First-principles data

| Formula | Space group | Theory | Result |
|---|---|---|---|
| AlNi2O6Rb | P-31m | r2SCAN+rVV10 | ρ 4.03 g/cm^3; energy above the convex hull of competing phases -21 meV per atom; atomization energy per atom 4.93 eV/atom |
| Br3LuSe2W | P-3 | r2SCAN+rVV10 | net spin moment 0.00 μ_B/atom |
| AgCrTe2 | R3m | r2SCAN+rVV10 | highest hole effective mass in any crystal direction 0.92 m0; energy separation to the next band at the valence band maximum 0.00 eV; smallest splitting between the lowest and next conduction bands near the conduction band minimum 0.44 eV; smallest separation ΔE_min to the next band for near-edge hole states 0.00 eV |
| Cl4Te3Zr2 | Cm | r2SCAN+D4 | exfoliation energy 12.8 meV Å⁻² |